{"compound": "V₂Nb", "space_group": "Fd-3m, cubic", "method": "rMS-RPBEl", "unit cell volume (24 atoms) [Å³]": 362.8}
{"compound": "AlZr₄", "space_group": "I4/m, tetragonal", "method": "MACE-MPA-0 (machine-learned potential)", "conventional cell volume (10 atoms) [Å³]": 213.2}
{"compound": "ω-Nb", "space_group": "P6/mmm", "method": "DFT (PBE)", "unit cell volume (3 atoms) [Å³]": 55.24}
{"compound": "Al₂Ba₂GeSi", "space_group": "P-6m2, hexagonal", "method": "r2SCAN meta-GGA", "unit cell volume [Å³]": 168.5, "number of formula units Z": 1}
{"compound": "Ga₃Tl₂P₃S₃", "space_group": "Pm, monoclinic", "method": "optB88-vdW", "volume of the conventional unit cell (Z = 1) [Å³]": 268.5, "volume per atom [Å³]": 24.41}
{"compound": "VTaGe₂", "space_group": "P2₁, monoclinic", "method": "r2SCAN meta-GGA", "unit cell volume (8 atoms) [Å³]": 124.3, "volume per atom [Å³]": 15.54}
{"compound": "Bi₂SeS₂", "space_group": "C2/m, monoclinic", "method": "r2SCAN+D4", "cell volume V [Å³]": 562.6, "number of atoms in the cell": 20, "volume per atom [Å³]": 28.13}
{"compound": "barium phosphate (Ba₃(PO₄)₂)", "space_group": "P2₁/c, monoclinic", "method": "r2SCAN meta-GGA", "cell volume [Å³]": 523.4, "number of atoms in the cell": 26, "volume per atom [Å³]": 20.13}
{"compound": "MoPb₂O₄", "space_group": "P-42₁c, tetragonal", "method": "r2SCAN+U", "unit cell volume [Å³]": 962.1, "number of formula units Z": 8}
{"compound": "Mn5Si3-type Y₅Si₃", "method": "DFT (PBEsol)", "unit cell volume (16 atoms) [Å³]": 381.3}
{"compound": "CdLi₂SiTe₄", "space_group": "I-42m, tetragonal", "method": "MS1", "conventional cell volume (Z = 2) [Å³]": 489.0}
{"compound": "zincblende gallium phosphide", "space_group": "F-43m, cubic", "method": "revTPSS", "unit-cell volume (8 atoms) [Å³]": 163.6, "volume per atom [Å³]": 20.45}
{"compound": "AgCoFe₂", "space_group": "Pmmm, orthorhombic", "method": "PET-OMat-S (machine-learned potential)", "volume of the unit cell [Å³]": 53.06, "number of atoms in the cell": 4, "volume per atom [Å³]": 13.27}
{"compound": "NaSiBO₄", "space_group": "Pc, monoclinic", "method": "DFT (PBE)", "conventional cell volume [Å³]": 155.5, "number of atoms in the cell": 14, "volume per atom [Å³]": 11.11}
{"compound": "InMg₂PN₄", "space_group": "Pmn2₁, orthorhombic", "method": "MS-B86bl", "unit-cell volume [Å³]": 194.5, "number of atoms in the cell": 16}
{"compound": "Ta₂SiO₆", "space_group": "P4₂/mnm, tetragonal", "method": "r2SCAN meta-GGA", "unit-cell volume [Å³]": 185.2, "number of formula units Z": 2}
{"compound": "CrLiGeO₄", "space_group": "Imma, orthorhombic", "method": "r2SCAN meta-GGA", "volume of the conventional unit cell (28 atoms) [Å³]": 276.6}
{"compound": "MnCo₃", "space_group": "P-6m2, hexagonal", "method": "BEEF-vdW", "remark": "doubtful", "unit cell volume [Å³]": 43.29, "number of formula units Z": 1}
{"compound": "Ti5GaSb3", "space_group": "P63/mcm", "method": "r2SCAN meta-GGA", "volume of the conventional unit cell (18 atoms) [Å³]": 321.5}
{"compound": "Pb₂AlNaO₆", "space_group": "R3, rhombohedral", "method": "MACE-MPA-0+D3(BJ) (machine-learned potential)", "unit cell volume (hexagonal axes, 30 atoms) [Å³]": 374.1, "volume per atom [Å³]": 12.47}
{"compound": "magnesium selenate (MgSeO₄)", "space_group": "Cmcm, orthorhombic", "method": "r2SCAN+rVV10", "unit cell volume (Z = 4) [Å³]": 284.6}
{"compound": "ZrHfAs₄", "space_group": "Pmn2₁, orthorhombic", "method": "DFT (PBEsol)", "conventional cell volume [Å³]": 221.7, "number of formula units Z": 2, "volume per atom [Å³]": 18.47}
{"compound": "nickel germanide (NiGe)", "space_group": "P4/nmm, tetragonal", "method": "HSE06 hybrid DFT", "cell volume [Å³]": 51.39, "number of atoms in the cell": 4, "volume per atom [Å³]": 12.85}
{"compound": "SnHfSe₂Te₂", "space_group": "Pm, monoclinic", "method": "HSE06+D3(BJ)", "unit cell volume (Z = 1) [Å³]": 163.6}
{"compound": "NbZrCSi", "space_group": "R3m, rhombohedral", "method": "DFT (PBE)", "volume of the conventional unit cell (hexagonal axes, 12 atoms) [Å³]": 182.0, "volume per atom [Å³]": 15.17}
{"compound": "GeSi₄C₅", "space_group": "I-4m2, tetragonal", "method": "GFN1-xTB (tight binding)", "volume of the conventional unit cell [Å³]": 229.2, "number of formula units Z": 2, "volume per atom [Å³]": 11.46}
{"compound": "Ir₃LaB₂", "space_group": "P6/mmm, hexagonal", "method": "HSE06 hybrid DFT", "cell volume [Å³]": 81.84, "number of atoms in the cell": 6}
{"compound": "CuRb₅Sb₂", "space_group": "R-3m, rhombohedral", "method": "r2SCAN+rVV10", "unit cell volume (hexagonal axes, Z = 3) [Å³]": 931.4}
{"compound": "Th₂SrRaO₆", "space_group": "Pmc2₁, orthorhombic", "method": "r2SCAN meta-GGA", "conventional cell volume (20 atoms) [Å³]": 359.0, "volume per atom [Å³]": 17.95}
{"compound": "VTiN₂", "space_group": "Fd-3m, cubic", "method": "r2SCAN meta-GGA", "volume of the conventional unit cell (64 atoms) [Å³]": 594.6, "volume per atom [Å³]": 9.290}
{"compound": "ScBiBa₂O₆", "space_group": "Fm-3m, cubic", "method": "r2SCAN meta-GGA", "cell volume V [Å³]": 589.2, "number of formula units Z": 4}
{"compound": "HfCd₂BiO₆", "space_group": "R3, rhombohedral", "method": "r2SCAN meta-GGA", "volume of the conventional unit cell (hexagonal axes, Z = 3) [Å³]": 409.2}